r²SCAN predicts that ScCu2AgGa2 [P-3m1] has a number of 4s electrons per gallium atom in filled states of 1.4, an occupied Ga 4s band centre relative to E_F of -6.73 eV, a number of 4p electrons per gallium atom in filled states of 2.7 and an occupied Ga 4p band centre relative to E_F of -3.11 eV.

DD-RSH-CAM gives F on the O site in Se2O5 [P21/c] (Wyck. 4e, frac. coords [0.21, 0.61, 0.88]) a (-1/+1) transition level above the valence band of 3.32 eV and a (-1/+1) transition level below the conduction band of 3.16 eV.